Calculated properties

With PET-MAD-S 1.6 (machine-learned potential), we obtain for BiTeF in P6$_{3}$mc a cell volume (6 atoms) of 167.9 Å³.
With MACE-MPA-0 (machine-learned potential), we obtain for WTiO4 in I-4m2 (remark: doubtful: it relaxed to a cell whose proportions differ from the given one's by over 8%) a cell volume (12 atoms) of 152.2 Å³.
With GGA-PBE, we obtain for Fe$_{3}$CoPt$_{4}$Ni$_{4}$ in Pmm2 a cell volume of 155.1 Å³ and a number of formula units Z of 1.
With optB88-vdW, we obtain for NbRu$_{5}$Si$_{4}$ in P4/mmm a cell volume (10 atoms) of 134.3 Å³ and a volume per atom of 13.43 Å³.
With rVV10, we obtain for ZnSn3O4 in Pmm2 a cell volume of 146.8 Å³, a number of atoms in the cell of 8 and a volume per atom of 18.35 Å³.
Calculations on lithium oxychloride (Li$_{3}$OCl) in Pm-3m with r²SCAN yield a cell volume (5 atoms) of 57.05 Å³ and a volume per atom of 11.41 Å³.
Calculations on Sc4PdCo3 in R-3m with r²SCAN yield a cell volume (hexagonal axes, Z = 3) of 377.1 Å³ and a volume per atom of 15.71 Å³.
Calculations on lanthanum lutetium oxide (LaLuO$_{3}$) in P-6m2 with r2SCAN+D3(BJ) yield a cell volume (5 atoms) of 99.22 Å³ and a volume per atom of 19.84 Å³.